BaLaAgS2Se (space group Cmcm); hybrid DFT (HSE06); volume of the conventional unit cell (24 atoms): 669.1 Å³
RbKN₆ (space group I422, tetragonal); DFT (r2SCAN); volume of the conventional unit cell: 279.8 Å³; number of formula units Z: 2
CaHgSn (space group P63/mmc); DFT (r2SCAN); volume of the conventional unit cell: 164.5 Å³; number of atoms in the cell: 6
ZrHf₃O₈ (space group C222, orthorhombic); DFT-PBE; volume of the conventional unit cell: 342.1 Å³; number of formula units Z: 2
AlBNAs (space group R3m, rhombohedral); PET-OMat-S (machine-learned potential); volume of the conventional unit cell (hexagonal axes, 12 atoms): 152.1 Å³; volume per atom: 12.68 Å³
LiO (space group C2/m); DFT (LDA); volume of the conventional unit cell (8 atoms): 66.63 Å³
Cs₃K₉In₂As₆ (space group Pm, monoclinic); PET-OMat-S (machine-learned potential); volume of the conventional unit cell: 731.3 Å³; number of formula units Z: 1
B2 MgSc (space group Pm3̄m, cubic); DFT (r2SCAN); volume of the conventional unit cell: 46.54 Å³; number of formula units Z: 1; volume per atom: 23.27 Å³
In (space group Cmcm, orthorhombic); DFT-PBEsol; volume of the conventional unit cell: 103.1 Å³; number of atoms in the cell: 4
TlGa₃Al₂As₆ (space group P3m1, trigonal); SevenNet-0 (machine-learned potential); volume of the conventional unit cell (Z = 1): 302.0 Å³; volume per atom: 25.17 Å³
Na₂TiTeO₆ (space group R3, rhombohedral); hybrid DFT (HSE06); volume of the conventional unit cell (hexagonal axes): 373.0 Å³; number of formula units Z: 3
MgHfN₂ (space group I4₁/amd, tetragonal); DFT-PBEsol; volume of the conventional unit cell (16 atoms): 177.5 Å³; volume per atom: 11.09 Å³